Simulation summary

Q: What does DFT-r2SCAN give for CaLaY2 in R-3m?
A: The plasma frequency is 2.72 eV, the rms Fermi velocity is 2.81 ×10⁵ m/s, the resistivity times mean free path is 19.9 ×10⁻¹⁶ Ω m², the lowest plasma frequency is 2.70 eV, the highest plasma frequency is 2.73 eV and the resistivity times mean free path along best axis is 19.8 ×10⁻¹⁶ Ω m².

Q: What does DFT-r2SCAN give for the (211) face of SrMg4Ge2 in P4_2/mnm, no. 136 (terminated by Mg over MgGe)?
A: The outer atoms move out from slab middle (Mg) is 0.03 Å.